Computed values

When Nb$_2$SeS [Pmm2] (ordered Pmm2 structure with 50% unlike-atom pairs) is calculated with PBEsol+DMFT, the electronic heat capacity coefficient γ is 6.416 mJ/(mol K²). We ran PBEsol+DMFT on AgTi$_2$ZrN [P4/mmm] and found that its electronic heat capacity coefficient γ is 15.435 mJ/(mol K²). We ran PBEsol+DMFT on NbTi$_2$Ge$_6$ [C222] and found that its electronic heat capacity coefficient γ is 7.848 mJ/(mol K²). When A15 InNb$_3$ is calculated with PBEsol+DMFT, the electronic heat capacity coefficient γ is 21.316 mJ/(mol K²). When Ag$_3$Ti$_2$ [P4/nmm] is calculated with PBEsol+DMFT, the electronic heat capacity coefficient γ is 17.715 mJ/(mol K²). We ran PBEsol+DMFT on the (010) surface of TiIr2 [Cmmm] (5.9 Å film) and found that its electronic heat capacity coefficient γ is 6.666 mJ/(mol K²). When RuLu$_2$Ca [P4/mmm] is calculated with PBEsol+DMFT, the electronic heat capacity coefficient γ is 4.956 mJ/(mol K²). We ran PBEsol+DMFT on full-Heusler SnFe$_2$Ti and found that its electronic heat capacity coefficient γ is 1.224 mJ/(mol K²). When Co$_7$Ti [Fm$\bar{3}$m] ((001) in-plane biaxial strain of -0.75%) is calculated with PBEsol+DMFT, the electronic heat capacity coefficient γ is 47.488 mJ/(mol K²). We ran PBEsol+DMFT on Al$_5$Ni$_4$Co [P3m1] ((0001) in-plane biaxial strain of -2.4%) and found that its electronic heat capacity coefficient γ is 21.36 mJ/(mol K²). When AlNiPdHf [F$\bar{4}$3m] is calculated with PBEsol+DMFT, the electronic heat capacity coefficient γ is 6.888 mJ/(mol K²). We ran PBEsol+DMFT on Fe$_2$VC [Pna2$_1$] (-2.25% strain applied along the [100] axis) and found that its electronic heat capacity coefficient γ is 15.544 mJ/(mol K²). When Ni$_2$Fe$_2$Cr$_3$ [Imm2] (at p = 15 GPa) is calculated with PBEsol+DMFT, the electronic heat capacity coefficient γ is 29.232 mJ/(mol K²). When CrTa$_3$Zr$_2$ [R$\bar{3}$m] is calculated with PBEsol+DMFT, the electronic heat capacity coefficient γ is 26.910 mJ/(mol K²). When CoRh$_2$W [Ama2] is calculated with PBEsol+DMFT, the electronic heat capacity coefficient γ is 12.420 mJ/(mol K²). We ran PBEsol+DMFT on Ti$_3$HfS$_3$Se$_5$ [Pm] and found that its electronic heat capacity coefficient γ is 2.08 mJ/(mol K²). When Fe$_3$Ge [Pm$\bar{3}$m] is calculated with PBEsol+DMFT, the electronic heat capacity coefficient γ is 136.16 mJ/(mol K²). We ran PBEsol+DMFT on Sn$_4$Ni$_2$Ru$_5$ [P3m1] and found that its electronic heat capacity coefficient γ is 49.83 mJ/(mol K²). When NiPt$_5$As [P4/mmm] is calculated with PBEsol+DMFT, the electronic heat capacity coefficient γ is 25.221 mJ/(mol K²). We ran PBEsol+DMFT on MnLaNP [P4/nmm] and found that its electronic heat capacity coefficient γ is 20.428 mJ/(mol K²). When AgNi$_2$Sc$_3$ [P4/mmm] ((100) in-plane biaxial strain of -1.2%) is calculated with PBEsol+DMFT, the electronic heat capacity coefficient γ is 10.554 mJ/(mol K²). We ran PBEsol+DMFT on TiBrClI [P2$_1$/m] and found that its electronic heat capacity coefficient γ is 17.356 mJ/(mol K²). When Os$_2$Mn$_2$YLaP$_4$ [C222] is calculated with PBEsol+DMFT, the electronic heat capacity coefficient γ is 16.96 mJ/(mol K²). We ran PBEsol+DMFT on Al$_3$PdCo$_2$ (110) [P4/mmm] (thickness t = 5.9 Å) and found that its electronic heat capacity coefficient γ is 26.448 mJ/(mol K²). When VTe2 [P-6m2] is calculated with PBEsol+DMFT, the electronic heat capacity coefficient γ is 21.141 mJ/(mol K²). When CoFe$_3$N$_4$ [P$\bar{4}$3m] ((001) in-plane biaxial strain of +1.5%) is calculated with PBEsol+DMFT, the electronic heat capacity coefficient γ is 13.992 mJ/(mol K²). When Ni2Cu [P-3m1] is calculated with PBEsol+DMFT, the electronic heat capacity coefficient γ is 40.47 mJ/(mol K²). We ran PBEsol+DMFT on AlW$_3$Nb$_2$ [R$\bar{3}$m] and found that its electronic heat capacity coefficient γ is 8.058 mJ/(mol K²). When NbMoHf [P3m1] is calculated with PBEsol+DMFT, the electronic heat capacity coefficient γ is 8.193 mJ/(mol K²). Experimentally, VC (Fm-3m) has a Sommerfeld coefficient of 3.14 mJ/(mol K²) (nearly stoichiometric, composition closest to 1:1). When VC [Cmcm] is calculated with PBEsol+DMFT, the electronic heat capacity coefficient γ is 2.822 mJ/(mol K²). When SnMoHf [I4/mmm] is calculated with PBEsol+DMFT, the electronic heat capacity coefficient γ is 6.225 mJ/(mol K²). We ran PBEsol+DMFT on AlCoFe$_2$C [P4/mmm] (at p = 3 GPa) and found that its electronic heat capacity coefficient γ is 28.215 mJ/(mol K²).